Calculated properties

Within r2SCAN+U, BiFeIrO6 in #163 is found to have a slope of ln(magnetic moment) vs. ln(volume) of 0.12 and a bulk modulus B of 157 GPa.